According to WC, KBaHgBi (F-43m) has a cell volume of 568.9 Å³, a number of atoms in the cell of 16 and a volume per atom of 35.56 Å³. At the r²SCAN level, PdZn7 (Fm-3m) shows a cell volume (Z = 4) of 445.1 Å³. At the TM level, Li2BeSnSe4 (I-4) shows a cell volume (16 atoms) of 359.2 Å³. At the PBE level, InSc2BN4 (I-4m2) shows a cell volume of 179.2 Å³ and a number of formula units Z of 2. At the PBE level, BaPbSr2Hf4O12 (P4/mmm) shows a cell volume (20 atoms) of 286.9 Å³. According to PET-OMAD-S (machine-learned potential), InGa (Cmcm) has a cell volume of 175.9 Å³ and a number of formula units Z of 4. At the r2SCAN+rVV10 level, Sr2Ca2InSb (P21/m) shows a cell volume (12 atoms) of 417.8 Å³. At the r²SCAN level, TaHgCu (P4/nmm) shows a cell volume (6 atoms) of 103.9 Å³ and a volume per atom of 17.31 Å³. At the r2SCAN+U level, vanadium sesquioxide (Iba2) shows a cell volume (80 atoms) of 832.0 Å³. According to r²SCAN, NiSi4P3 (Pmn21) has a cell volume (16 atoms) of 286.4 Å³. At the PBEsol level, anatase-type tin dioxide (remark: doubtful: the pseudopotential, basis or grid may have caused an error) shows a cell volume (Z = 4) of 173.3 Å³. At the r²SCAN level, ordered Ga0.25Al0.75Sb (Amm2) shows a cell volume of 470.4 Å³ and a number of atoms in the cell of 16. At the r²SCAN level, KNa2AsO4 (Pmn21) shows a cell volume (Z = 2) of 246.6 Å³. At the AM05 level, SrPbBr2Cl2 (P-4m2) shows a cell volume of 184.9 Å³, a number of formula units Z of 1 and a volume per atom of 30.82 Å³. According to r2SCAN+rVV10, orthorhombic cadmium diphosphide has a cell volume (12 atoms) of 276.5 Å³. According to r²SCAN, PaGe (Pnma) has a cell volume (8 atoms) of 183.0 Å³. At the PET-OMat-S (machine-learned potential) level, Mo3Mn3IrPt (Pm) shows a cell volume (Z = 1) of 109.2 Å³ and a volume per atom of 13.64 Å³. According to r²SCAN, pyrochlore dysprosium stannate has a cell volume (Z = 8) of 1119 Å³. According to MS2, Na2LaBiTe4 (P2/m) has a cell volume of 265.2 Å³ and a number of atoms in the cell of 8. At the r²SCAN level, double perovskite Sr2GdSbO6 shows a cell volume of 286.6 Å³ and a number of formula units Z of 2. According to r2SCAN+D3(BJ), SbAsTeSe2 (Cm) has a cell volume of 557.7 Å³ and a number of formula units Z of 4. According to r²SCAN, LaPd2Au (P4/mmm) has a cell volume of 78.10 Å³ and a number of formula units Z of 1. According to r²SCAN, TiAlSi (Cmcm) has a cell volume of 178.4 Å³ and a number of atoms in the cell of 12. According to BEEF-vdW, AuZnAl4 (I41/amd) has a cell volume (Z = 4) of 439.4 Å³.